{"compound": "TaSi4C5", "space_group": "P3m1, trigonal", "method": "DFT-PBEsol", "DOS within ~0.2 eV of E_F [states/eV per atom]": 0.278}
{"compound": "HgZn2Te3", "space_group": "Cc, monoclinic", "method": "r²SCAN+rVV10", "V/N [Å³ per atom]": 30.1}